hexagonal chromium monohydride / revPBE+D3 / total spin moment per formula unit 0.00 μB
Eu2RuSi3 (space group P6/mmm) / PBE+U (remark: another spin order may be lower) / total spin moment per formula unit 13.90 μB
Na2CaCdSb2 (space group Pmc21) / r2SCAN / total spin moment per formula unit 0.00 μB
CdZnGe2O6 (space group R3) / HSE06 / total spin moment per formula unit 0.00 μB
PtSnO4 (space group P2/m) / r2SCAN / total spin moment per formula unit 0.00 μB
Ca2HfRuO6 (space group I4/m) / PBE+rVV10L (remark: another spin order may be lower) / total spin moment per formula unit 2.0 μB
V3MoRh2 (space group Cmmm) / r2SCAN / total spin moment per formula unit 2.95 μB
SrCoO2F (space group Pnma) / r2SCAN+U / total spin moment per formula unit 0.00 μB
Cs2CaYI6 (space group P-6m2) / r2SCAN / total spin moment per formula unit 0.00 μB
Pd3Ni2 (space group C2/c) / PBEsol / total spin moment per formula unit 2.56 μB
half-Heusler GdPtBi / HSEsol (remark: other calculations of this phase find no net moment) / total spin moment per formula unit 7.03 μB
gallium sesquisulfide (Ga2S3) (space group C2/c) / r2SCAN+rVV10 / total spin moment per formula unit 0.00 μB